First-principles data

Rb3LaF6 in P21/c was studied in PBE0, where its magnetization M equals 0.0 μ_B/atom.

AlFe₄Zn in #63 was studied in r²SCAN, where its magnetization M equals 1.7 μ_B/atom.

Within r²SCAN, Co₂Sn₂ThY in #129 is found to have a magnetization M of 0.0 μ_B/atom.

GeIr₃La₄ in #25 was studied in r²SCAN, where its magnetization M equals 0.0 μ_B/atom.

B₃₆Sc₁₇Ti in #166 was studied in r²SCAN, where its magnetization M equals 0.0 μ_B/atom.

O₆PdPtTe in #163 was studied in r²SCAN, where its magnetization M equals 0.0 μ_B/atom.

FeO₁₂P₃Zr in #33 was studied in r²SCAN+U, where its magnetization M equals 0.0 μ_B/atom.

Within r²SCAN+U, ClF₆U₂ in #12 is found to have a magnetization M of 0.6 μ_B/atom.

Within r²SCAN, Ti4TaPd3 in Pmmm is found to have a magnetization M of 0.0 μ_B/atom.

epsilon-cobalt monosilicide was studied in r²SCAN, where its magnetization M equals 0.0 μ_B/atom.

BeMgTe₂ in #156 was studied in r²SCAN+rVV10, where its magnetization M equals 0.0 μ_B/atom.

AgCoPd₂ in #187 was studied in r²SCAN, where its magnetization M equals 0.7 μ_B/atom.

Mn2FeGa3 in Cmce was studied in r²SCAN, where its magnetization M equals 0.0 μ_B/atom.

C₁₀H₁₀CoF₆O₅ in #2 was studied in r²SCAN+rVV10, where its magnetization M equals 0.0 μ_B/atom.

Within rVV10, a free-standing 2D crystal of chromium selenide bromide in #59 (1 layer) is found to have a magnetization M of 1.0 μ_B/atom.

Within r²SCAN, CoGa₃Ti₄ in #25 is found to have a magnetization M of 0.0 μ_B/atom.